First-principles data

HSE03 predicts that the (11-20) surface of Zr2N2S (P-3m1) (3.6 Å film) has a surface ionization potential of 5.12 eV.

r2SCAN+rVV10 predicts that C28H12F4I2N2 (P-1) has an electron effective mass m_n* (density of states) of 6.7 m₀, an effective DOS N_c (T = 300 K) of 4.3e+20 per cm³, a ΔE to next CB of 0.60 eV, a hole mass of 4.0 m₀, a density of states effective mass of holes of 4.2 m₀ and a hole effective density of states (Nv) at 300 K of 2.2e+20 per cm³.

r2SCAN, of the electrons alone, at long wavelengths gives LaGaN2 (I-42d) a birefringence δ of 0.259 and an optical refractive index of 2.727.

r²SCAN gives Ti3O3N2 (Cmcm) a rate of change of band-gap energy with temperature at 300 K of -0.03 meV/K, a zero-point renormalization of the band gap of -253 meV, an E_g(300 K) − E_g(static lattice) of -245 meV, an E_g(300 K) − E_g(0 K) of 8 meV and a mean optical dielectric constant of 7.70.

HSE predicts that oxygen replacing selenium in high-temperature germanium diselenide (Wyckoff 4e, x = 0.43, y = 0.17, z = 0.4) (remark: further charges may be stable) has a charge-state transition level (0/-2) referenced to the VBM of 2.51 eV and a charge-state transition level (0/-2) under the CBM of 0.00 eV.

r2SCAN+rVV10 gives Pt2Ga2Te5 (P63/mmc) a crystal density of 8.06 g cm⁻³, an energy relative to the most stable decomposition products of 130 meV atom⁻¹, an energy of cohesion of 3.75 eV atom⁻¹ and a density of states at the Fermi level of 0.41 per eV per atom.

r2SCAN with HSE06 band edges gives the NiAs2/diamond (001) metal-semiconductor junction (remark: this method failed its lab check) an n-SBH of 4.42 eV and a p-SBH of 0.88 eV.

r2SCAN+U+rVV10 predicts that MnNp2Cl8 (C2/m) has a mean net atomic charge of Mn from Bader analysis of 1.46 e, a mean net atomic charge of Np from Bader analysis of 2.08 e and a mean net atomic charge of Cl from Bader analysis of -0.70 e.

optB88-vdW predicts that the (11-20) surface of Sc2SnN (R-3m) (4.9 Å film) (remark: doubtful: it includes the strain energy of another functional's geometry) has a surface energy γ of 1.58 J m⁻².

r²SCAN predicts that Ga3Bi3TeSe5 (Cm) has a crystal density of 6.889 g cm⁻³, a mean nearest-neighbour distance of 2.858 Å, an a of 7.377 Å, a unit-cell parameter b of 12.78 Å, a c of 7.388 Å and a conventional unit-cell parameter β of 109.9 deg.

HSE predicts that ZrInAl2 (I-4m2) has a calculated VBM–CBM gap of 0.00 eV.

r²SCAN gives NpCoBeP2 (I-4m2) a net magnetization of 0.60 T and a spin polarization of the density of states at the Fermi level of -5 %.